First-principles data

ZrVBr6 (P-31m); optPBE-vdW; unit cell volume (Z = 1): 251.1 Å³; volume per atom: 31.38 Å³
LaCoZnGa2 (P4/mmm); r²SCAN; unit cell volume (5 atoms): 95.95 Å³